Computed values

## BaOs₂As₂ (space group #139)
DFT-LDA results
net magnetization: 0.00 Bohr magnetons per atom